DFT results

[GGA-PBEsol] GaAl2As3 in P31m: lowest zone-center optical phonon frequency (negative if imaginary) = 62.26 1/cm
[PET-OMat-S (machine-learned potential)] Nb5In in P-62m: lowest zone-center optical phonon frequency (negative if imaginary) = -63.03 1/cm